First-principles data

WMn2Ni9 (P4/mmm, #123)
functional: r²SCAN
charge-current spin polarization P_j (majority spin positive): 0.00 %
minimum plasma frequency over all directions: 0.91 eV
largest principal plasma frequency: 2.99 eV
resistivity–mean free path product: 21.1 10⁻¹⁶ Ω m²
minimum ρλ over the transport axes: 14.6 10⁻¹⁶ Ω m²
worst-axis ρλ product: 177.7 10⁻¹⁶ Ω m²

Mg2Ni3Zn (P63/mmc, #194)
functional: r²SCAN
charge-current spin polarization P_j (majority spin positive): 0.00 %
minimum plasma frequency over all directions: 3.66 eV
largest principal plasma frequency: 5.06 eV
resistivity–mean free path product: 10.7 10⁻¹⁶ Ω m²
minimum ρλ over the transport axes: 7.6 10⁻¹⁶ Ω m²
worst-axis ρλ product: 13.4 10⁻¹⁶ Ω m²

AuCd2Zn (Fm-3m, #225)
functional: r²SCAN
charge-current spin polarization P_j (majority spin positive): 0.00 %
minimum plasma frequency over all directions: 8.91 eV
largest principal plasma frequency: 8.91 eV
resistivity–mean free path product: 9.7 10⁻¹⁶ Ω m²
minimum ρλ over the transport axes: 9.7 10⁻¹⁶ Ω m²
worst-axis ρλ product: 9.7 10⁻¹⁶ Ω m²